| Formula | Symmetry | Case | Functional | Remark | Result |
|---|---|---|---|---|---|
| LaMg3Pt2 | Immm | - | r2SCAN | - | width of hyperbolic range 0.00 eV; mean interband ε2 from 800 to 2500 nm 50 |
| BaNi2Si | P63/mmc, hexagonal | - | MACE-MPA-0 (machine-learned potential) | - | bulk modulus 74 GPa |
| LaAgS | P4/nmm | - | WC | - | energy of formation -1.0 eV/atom |
| AlNbO4 | Cmmm, orthorhombic | uniaxial strain ∥ [100]: +1.5% | LDA | - | energy relative to the unstrained cell 3.946 meV/atom; uniaxial stress, positive in tension 8.740 GPa |
| BaCoRhO6 | P1 | - | r2SCAN+U | - | shear modulus 39.1 GPa; Young's modulus 104 GPa; Poisson ratio 0.33; density 5.17 g/cm³; hydrostatic bulk modulus 98.4 GPa; universal anisotropy index 1.1 |
| h-HoMnO3 | - | - | r2SCAN0 | - | elastic constant C33 366 GPa; elastic constant C44 114 GPa; elastic constant C66 64.9 GPa |
| Ba2PbTeO6 | C2/m | - | HSE06 | - | calculated band gap 3.0 eV |
| F4Ge2O | Cc, monoclinic | electrons | r2SCAN + SOC | - | Seebeck coefficient at 300 K (doping 1e+18 per cm³) -589 μV/K; Seebeck coefficient at 300 K (doping 1e+19 per cm³) -392 μV/K; Seebeck coefficient at 300 K (doping 1e+20 per cm³) -201 μV/K; Seebeck coefficient at 300 K (doping 1e+21 per cm³) -51 μV/K |
| As2Se6Sn3 | P-3, trigonal | (0001) surface plane, outermost layer a half layer of Sn, subsurface As | r2SCAN+rVV10 | - | surface energy 0.3 J/m2 |
| Ga2In3P3Sb2 | R3m, rhombohedral | uniaxial strain ∥ [1-100]: +1% | PET-OMat-S+D3(BJ) (machine-learned potential) | - | lowest optical phonon at the zone centre (negative if imaginary) 20.07 cm⁻¹ |
| CaCuN | P42/mmc | - | PET-MAD-S 1.6 (machine-learned potential) | without LO-TO splitting | top optical phonon 720 cm-1 |
| Na2OsO4 | P-62m | holes | HSE06 + SOC | - | highest power factor over relaxation time (300 K) 36 ×10¹⁰ W/(m K² s); highest power factor over relaxation time (600 K) 71 ×10¹⁰ W/(m K² s); highest power factor over relaxation time (900 K) 93 ×10¹⁰ W/(m K² s) |